DFT results

r²SCAN+rVV10 run on Bi1 I1 O3 Te1 [P2₁/c, No. 14] finished: bulk modulus = 29 GPa